DFT results

crystal, space group, case, theory, shear modulus [GPa], E-modulus [GPa], expt.
CrN, P6̄m2, -, PBE, 230, 569, "CrN (B1-NaCl, Fm-3m): Young's modulus = 400 GPa"
CsInTe₂, I4/mcm, -, r²SCAN, 10, 24, -
SrEu₃O₄, Pm3̄m, -, r²SCAN, 65, 160, -
LiBeCl₃, C2, -, r²SCAN, 11.4, 27, -
RbAuTe, Pmma, -, r²SCAN+rVV10, 10, 25, -
CrV₄N₅, Amm2, -, PBE, 266.7, 633, -
ScW₃Re₂B₄, P4₂/mmc, -, r²SCAN, 187, 469, -
KFeS₂, C2/c, -, r²SCAN+rVV10, 13, 32, -
stibnite (Sb₂S₃), -, -, r²SCAN, 13, 32, -
CsSrI₃, Cmcm, -, r²SCAN, 6, 16, -
Ti₄Ta₃V, Im3̄m, no spin, r²SCAN, 18.8, 54.2, -
SiPN₃, Cc, -, r²SCAN, 117, 277, -
Hf₂Co₃BeSi₄, P4̄m2, -, r²SCAN, 103.8, 264, -
HfNi₄Ir, F4̄3m, -, r²SCAN, 118, 303, -
TbCoSi₂, Cmcm, -, PBE, 82.6, 203, -
CaGdMg₆, Fm3̄m, -, r²SCAN, 19.5, 49.5, -